According to PBEsol+DMFT, tetragonal BaFe<sub>2</sub>PAs (I4mm, #107) (+0.75% uniaxial strain along [100]) has a Sommerfeld coefficient γ of 9.705 mJ/(mol K²).
At the r2SCAN+rVV10 level, ScZrSb2 (I41/amd) shows an energy above the hull (EAH) of 53 meV/atom, a crystal binding energy relative to isolated atoms of 4.88 eV per atom, a total density of states (TDOS) at E<sub>F</sub> of 0.48 per eV per atom, a bare Sommerfeld coefficient of 4.52 mJ/(mol K²), a mass density of 6.36 g/cc and a formation enthalpy with spin-orbit coupling of -0.931 eV per atom.
At the PBEsol+DMFT level, tetragonal Co<sub>2</sub>B (I4/mcm, #140) (+1.2% biaxial strain in the (001) plane) shows a Sommerfeld coefficient γ of 31.92 mJ/(mol K²). Measurements on unstrained Co2B (I4/mcm) find a Sommerfeld coefficient of 13.401 mJ/(mol K²).
At the r²SCAN level, body-centered tetragonal In shows a crystal binding energy relative to isolated atoms of 2.40 eV per atom, a total density of states (TDOS) at E<sub>F</sub> of 0.41 per eV per atom, a bare Sommerfeld coefficient of 0.96 mJ/(mol K²) and a mass density of 7.25 g/cc. In experiments on it, the cohesive energy is 58 kcal/mol, or 2.52 eV per atom (298 K), the Sommerfeld coefficient is 1.672 mJ/(mol K²) and the density is 7.31 g/cm³ (A6, 298 K).
According to r2SCAN+rVV10, monoclinic KLi<sub>2</sub>(OH)<sub>3</sub> (P2<sub>1</sub>/m, #11) has a C<sub>V</sub> at 50 K of 21.6 J/(mol K), a C<sub>V</sub> at 100 K of 55.8 J/(mol K), a C<sub>V</sub> at 200 K of 106.2 J/(mol K), a C<sub>V</sub> at 298 K of 137.7 J/(mol K), a C<sub>V</sub> at 600 K of 177.3 J/(mol K) and a C<sub>V</sub> at 1000 K of 194.4 J/(mol K).
According to r²SCAN, monoclinic BaAg<sub>2</sub>In<sub>2</sub> (C2/c, #15) has an energy above the hull (EAH) of 61 meV/atom, a crystal binding energy relative to isolated atoms of 2.85 eV per atom, a total density of states (TDOS) at E<sub>F</sub> of 0.55 per eV per atom, a bare Sommerfeld coefficient of 6.50 mJ/(mol K²) and a mass density of 6.98 g/cc.
At the PBEsol+DMFT level, tetragonal Hf<sub>3</sub>Ru<sub>2</sub>Cu (P4/mmm, #123) shows a Sommerfeld coefficient γ of 6.708 mJ/(mol K²).
At the r²SCAN level, tetragonal Ni<sub>3</sub>InTe<sub>2</sub> (I4/mmm, #139) shows an energy above the hull (EAH) of 91 meV/atom, a crystal binding energy relative to isolated atoms of 3.62 eV per atom, a total density of states (TDOS) at E<sub>F</sub> of 0.46 per eV per atom, a bare Sommerfeld coefficient of 6.54 mJ/(mol K²), a mass density of 7.75 g/cc and a formation enthalpy with spin-orbit coupling of -0.129 eV per atom.
At the r²SCAN level, orthorhombic Ir<sub>3</sub>Ge<sub>4</sub> (Pnma, #62) shows an energy above the hull (EAH) of 54 meV/atom, a crystal binding energy relative to isolated atoms of 5.56 eV per atom, a total density of states (TDOS) at E<sub>F</sub> of 0.12 per eV per atom, a bare Sommerfeld coefficient of 2.03 mJ/(mol K²), a mass density of 12.89 g/cc and a formation enthalpy with spin-orbit coupling of -0.266 eV per atom.
According to r2SCAN+U, tetragonal NiCoRhO<sub>4</sub> (P4<sub>1</sub>22, #91) has an energy above the hull (EAH) of 25 meV/atom, a total density of states (TDOS) at E<sub>F</sub> of 0.38 per eV per atom, a bare Sommerfeld coefficient of 6.30 mJ/(mol K²) and a mass density of 6.35 g/cc.
At the r2SCAN, harmonic, at constant volume level, L12 Ni<sub>3</sub>Ge (Pm-3m, #221) shows a r²SCAN-calculated harmonic lattice heat capacity C<sub>v</sub> at 298 K of 92.4 J/(mol K).
According to PBEsol+DMFT, orthorhombic TiIr<sub>2</sub> (Cmmm, #65) has a Sommerfeld coefficient γ of 4.341 mJ/(mol K²).
At the r²SCAN level, tetragonal MgRuGe (P4/nmm, #129) shows an energy above the hull (EAH) of 0.0 meV/atom, a crystal binding energy relative to isolated atoms of 4.33 eV per atom, a total density of states (TDOS) at E<sub>F</sub> of 0.31 per eV per atom, a bare Sommerfeld coefficient of 2.19 mJ/(mol K²) and a mass density of 6.36 g/cc.
At the r²SCAN level, hexagonal UNiAl (P-62m, #189) shows an energy above the hull (EAH) of 77 meV/atom, a crystal binding energy relative to isolated atoms of 4.94 eV per atom, a total density of states (TDOS) at E<sub>F</sub> of 0.52 per eV per atom, a bare Sommerfeld coefficient of 3.66 mJ/(mol K²), a mass density of 10.2 g/cc and a formation enthalpy with spin-orbit coupling of -0.400 eV per atom. Measurements on it find a Sommerfeld coefficient of 164.1 mJ/(mol K²) (ZrNiAl type, low-temperature C/T, lowest T or extrapolated to 0 K).
At the r²SCAN level, monoclinic LaNb(PO<sub>4</sub>)<sub>2</sub>(SO<sub>4</sub>) (Cc, #9) shows a C<sub>V</sub> at 50 K of 60 J/(mol K), a C<sub>V</sub> at 100 K of 129 J/(mol K), a C<sub>V</sub> at 200 K of 219 J/(mol K), a C<sub>V</sub> at 298 K of 277 J/(mol K), a C<sub>V</sub> at 600 K of 366 J/(mol K) and a C<sub>V</sub> at 1000 K of 400 J/(mol K).
At the r²SCAN level, monoclinic Ag<sub>2</sub>PtO<sub>4</sub> (C2/m, #12) shows an energy above the hull (EAH) of 96 meV/atom, a crystal binding energy relative to isolated atoms of 3.53 eV per atom, a total density of states (TDOS) at E<sub>F</sub> of 0.19 per eV per atom, a bare Sommerfeld coefficient of 3.15 mJ/(mol K²), a mass density of 8.74 g/cc and a formation enthalpy with spin-orbit coupling of -0.293 eV per atom.
According to PBEsol+DMFT, TaW2Mo (Immm) (at 16 GPa) has a Sommerfeld coefficient γ of 3.504 mJ/(mol K²).
At the r²SCAN level, orthorhombic Ba<sub>4</sub>Cu<sub>3</sub>Ag (Pmm2, #25) shows an energy above the hull (EAH) of 56 meV/atom, a crystal binding energy relative to isolated atoms of 2.88 eV per atom, a total density of states (TDOS) at E<sub>F</sub> of 0.74 per eV per atom, a bare Sommerfeld coefficient of 14.00 mJ/(mol K²) and a mass density of 5.07 g/cc.
At the r²SCAN level, hexagonal YZnAl (P-6m2, #187) shows an energy above the hull (EAH) of 0.0 meV/atom, a crystal binding energy relative to isolated atoms of 3.58 eV per atom, a total density of states (TDOS) at E<sub>F</sub> of 0.61 per eV per atom, a bare Sommerfeld coefficient of 4.35 mJ/(mol K²) and a mass density of 4.88 g/cc.
According to r²SCAN, orthorhombic Mo<sub>3</sub>RuB<sub>3</sub> (Cmcm, #63) has an energy above the hull (EAH) of 46 meV/atom, a crystal binding energy relative to isolated atoms of 6.37 eV per atom, a total density of states (TDOS) at E<sub>F</sub> of 0.54 per eV per atom, a bare Sommerfeld coefficient of 8.89 mJ/(mol K²) and a mass density of 9.17 g/cc.
According to r²SCAN, monoclinic CsMgPO<sub>4</sub> (P2<sub>1</sub>/c, #14) has a C<sub>V</sub> at 50 K of 39.9 J/(mol K), a C<sub>V</sub> at 100 K of 65.1 J/(mol K), a C<sub>V</sub> at 200 K of 99.4 J/(mol K), a C<sub>V</sub> at 298 K of 121.8 J/(mol K), a C<sub>V</sub> at 600 K of 153.3 J/(mol K) and a C<sub>V</sub> at 1000 K of 165.9 J/(mol K).
At the PBEsol+DMFT level, CoPt2Cu2 (P-3m1) (-1.2% uniaxial strain along [0001]) shows a Sommerfeld coefficient γ of 71.75 mJ/(mol K²).
At the r²SCAN level, tetragonal Pd<sub>2</sub>Pt<sub>3</sub>Ag (P4/mmm, #123) shows an energy above the hull (EAH) of 38 meV/atom, a crystal binding energy relative to isolated atoms of 4.70 eV per atom, a total density of states (TDOS) at E<sub>F</sub> of 1.13 per eV per atom, a bare Sommerfeld coefficient of 16.02 mJ/(mol K²), a mass density of 16.23 g/cc and a formation enthalpy with spin-orbit coupling of -0.013 eV per atom.
At the r²SCAN level, orthorhombic Yb<sub>2</sub>Ga (Pnma, #62) shows an energy above the hull (EAH) of 0.0 meV/atom, a crystal binding energy relative to isolated atoms of 2.78 eV per atom, a total density of states (TDOS) at E<sub>F</sub> of 1.62 per eV per atom, a bare Sommerfeld coefficient of 11.43 mJ/(mol K²), a mass density of 8.88 g/cc and a formation enthalpy with spin-orbit coupling of -0.505 eV per atom.